crystal; space group; functional; remark; result
tetragonal Fe2P; I4/mcm, No. 140; SCAN+rVV10; another spin order may be lower; total magnetic moment 3.04 μB per formula unit
orthorhombic AsTeO4Br; Pmn2_1, No. 31; r2SCAN+rVV10; -; total magnetic moment 0.00 μB/formula unit
orthorhombic ZnGeN2; Pna2_1, No. 33; r2SCAN; -; total spin moment per formula unit 0.00 μB
rhombohedral ReFe5Ni; R3m, No. 160; r2SCAN; another spin order may be lower; total magnetic moment per formula unit 14.53 μB
TiV6O17; C2/m; r2SCAN+D4; -; net moment 0.00 μB/formula unit
HoAu3; I4/mmm; PBE; 4f moments left out; magnetic moment 0.00 μB/formula unit
tetragonal Sr12Ga8Al6O32Te; I-4, No. 82; r2SCAN; -; magnetic moment per formula unit 0.00 μB
YScTe2Se2; P21/c; r2SCAN; -; total magnetic moment per formula unit 0.00 μB
hexagonal BaAlSi; P-6m2, No. 187; vdW-DF3-opt2; -; total magnetic moment per formula unit 0.00 μB
orthorhombic MnFeCo2Pd4; Pmm2, No. 25; PBEsol; another spin order may be lower; magnetic moment 11.39 μB per formula unit
monoclinic Ag2MgFe2S5; Cm, No. 8; r2SCAN; -; total spin moment per formula unit 0.00 μB
cubic RhSbTe; P2_13, No. 198; r2SCAN; -; net moment per formula unit 0.00 μB